Simulation summary

## mariinskite (BeCr2O4)
r2SCAN+U results
total magnetic moment per atom: 0.0 μ_B/atom

## Nb6FeNi (Pm-3)
r²SCAN results
bulk modulus B: 181 GPa